Calculated properties

Task: estimate the DFT (PBEsol) result for a TiCo$_3$Al$_2$(110) slab in #123 (film thickness 8.2 Å).
Answer: calculated band gap 0.00 eV

Q: What does HSE06+D3 give for BaTi$_5$O$_{11}$ in #14?
A: The calculated band gap is 4.35 eV.

Q: What does DFT (PBEsol) give for Al$_4$P$_2$BiSb in #115?
A: The calculated band gap is 0.22 eV.

Task: estimate the TASK result for VNi$_7$Ge$_2$ in #139 (at p = 2 GPa).
Answer: calculated band gap 0.00 eV

Q: What does DFT (r2SCAN) give for Nb$_6$GaSn in #38?
A: The calculated band gap is 0.00 eV.

Q: What does hybrid DFT (HSE06) give for MnIrPtAu in #47 (remark: not the ground state)?
A: The calculated band gap is 0.00 eV.

Task: estimate the r2SCAN+U result for Sr$_4$CoO$_6$ in #167.
Answer: calculated band gap 1.49 eV

Q: What does DFT (PBEsol) give for Y$_6$AsBi$_3$Sb$_2$ in #5 (-1.5% axial strain in the [100] direction)?
A: The calculated band gap is 0.00 eV.